| Formula | Space group | Case | Theory | Remark | Result |
|---|---|---|---|---|---|
| As1 In1 Li4 O6 | C2, #5 | Li on the In site (Li_In), optimal growth conditions for forming the defect | r²SCAN with HSE06 band edges | - | formation energy at the VBM for charge state 0 2.77 eV; formation energy at the VBM for charge state -1 2.97 eV; formation energy at the VBM for charge state -2 4.89 eV |
| Y3Au3Sb4 | I-43d | Ho on Y's site, in the growth that favours it most | r²SCAN with HSE06 band edges | - | formation energy at the VBM for charge state 0 0.07 eV |
| CdSiSb2 | I-42d | Ni on Cd's site, in the growth that favours it most | r²SCAN+rVV10 with HSE06 band edges | - | formation energy at the VBM for charge state +2 2.63 eV; formation energy at the VBM for charge state +1 2.13 eV; formation energy at the VBM for charge state 0 1.83 eV; formation energy at the VBM for charge state -1 2.12 eV; formation energy at the VBM for charge state -2 2.84 eV |
| Mg1 O4 Te1 | P2/c, #13 | Sb on the Te site (Sb_Te), assuming phase equilibrium with the bulk decomposition products | r²SCAN with HSE06 band edges | further charges may be stable | formation energy at the VBM for charge state 0 1.57 eV; formation energy at the VBM for charge state -1 3.24 eV |
| calcium tin oxide Ca2SnO4 | Pbam, #55 | Cl on the O site (Cl_O), Wyckoff position 4g (0.23, 0.05, 0), chemical potential limit giving the lowest defect formation energy | r²SCAN with HSE06 band edges | - | formation energy at the VBM for charge state -1 7.42 eV |
| Sr6TiO8 | Fm-3m | N on O's site, site 24e at 0.2 0 0, in the growth that favours it most | r²SCAN with HSE06 band edges | further charges may be stable | formation energy at the VBM for charge state +3 -2.87 eV; formation energy at the VBM for charge state +2 -1.16 eV; formation energy at the VBM for charge state 0 2.01 eV; formation energy at the VBM for charge state -1 3.92 eV |
| Na3SbO3 | I-43m | C on O's site, in the growth that favours it most | r²SCAN with HSE06 band edges | - | formation energy at the VBM for charge state +2 1.39 eV; formation energy at the VBM for charge state +1 2.27 eV; formation energy at the VBM for charge state 0 4.36 eV; formation energy at the VBM for charge state -1 7.39 eV |
| K3AlP2 | P-1 | C on P's site, site 2i at 0.28 0.78 0.86, in the growth that favours it most | r²SCAN+rVV10 with HSE06 band edges | - | formation energy at the VBM for charge state +3 1.63 eV; formation energy at the VBM for charge state +2 1.35 eV; formation energy at the VBM for charge state 0 2.53 eV; formation energy at the VBM for charge state -1 3.91 eV |
| chalcopyrite Ga2AsP | I-42d | Cr on Ga's site, in the growth that favours it most | r²SCAN with HSE06 band edges | - | formation energy at the VBM for charge state +1 1.03 eV; formation energy at the VBM for charge state 0 1.44 eV; formation energy at the VBM for charge state -1 2.45 eV; formation energy at the VBM for charge state -2 4.19 eV |
| zinc indium gallium oxide ZnInGaO4 | R3m, #160 | P on the In site (P_In), optimal growth conditions for forming the defect | r²SCAN with HSE06 band edges | further charges may be stable | formation energy at the VBM for charge state +2 -1.93 eV; formation energy at the VBM for charge state +1 0.97 eV; formation energy at the VBM for charge state 0 3.95 eV |
| Al2 O7 Si2 | C2/c, #15 | H interstitial (H_i), optimal growth conditions for forming the defect | r²SCAN with HSE06 band edges | - | formation energy at the VBM for charge state +1 -2.25 eV; formation energy at the VBM for charge state 0 3.42 eV; formation energy at the VBM for charge state -1 7.72 eV |
| La3Au3Bi4 intermetallic | I-43d, #220 | Zr on the La site (Zr_La), optimal growth conditions for forming the defect | r²SCAN+rVV10 with HSE06 band edges | - | formation energy at the VBM for charge state +1 0.48 eV; formation energy at the VBM for charge state 0 1.25 eV |